First-principles data

Q: What does r²SCAN+SOC give for BiO₂Y₂ (space group I4/mmm, no. 139)?
A: The near-Fermi-level density of states (DOS, window half-width ≈ 0.4 eV) is 0.125 states/eV per atom.

Q: What does r²SCAN+rVV10 give for CdAlBiTe (space group R3m)?
A: The average on-site IFC (Cd) is 77 N/m, the average on-site IFC (Al) is 115 N/m, the average on-site IFC (Bi) is 123 N/m and the average on-site IFC (Te) is 110 N/m.

Q: What does r2SCAN give for Nb5VRu6 (space group Immm)?
A: The ratio of absorption cross-section to particle volume for a small sphere suspended in water at wavelengths of 400 to 700 nm is 7.3 μm²/μm³ and the ratio of absorption cross-section to particle volume for a small sphere suspended in water at wavelengths of 700 to 1350 nm is 2.8 μm²/μm³.

Q: What does HSE06+BSE give for Ba2CdWO6 (space group I4/m)?
A: The EB of the lowest-lying direct exciton is 1.018 eV, the photon energy of the first optically allowed exciton resonance is 4.118 eV and the index of refraction n at a wavelength of 589 nm accounting for electron-hole attraction is 2.242.

Q: What does r²SCAN+U give for F₈K₂Np (space group I4/mmm, no. 139)?
A: The energy above the ground-state hull is 25 meV per atom and the theoretical density is 3.65 g/cm³.

Task: estimate the HSE06 result for C36H22F10 (space group P-1).
Answer: theoretical band gap 2.00 eV

Task: estimate the PBEsol result for RhSn₂ (space group I4/mcm, no. 140) ((110) in-plane biaxial strain of +1%).
Answer: near-Fermi-level density of states (DOS, window half-width ≈ 0.2 eV) 0.410 states/eV per atom, strain energy per atom 2.534 meV per atom and average in-plane stress (σxx + σyy)/2 (tensile > 0) 2.066 GPa

Q: What does r2SCAN give for a (0001)-oriented surface of CsNdO₂ (space group P6₃/mmc, no. 194)?
A: The γ_surf is 0.37 J/m^2.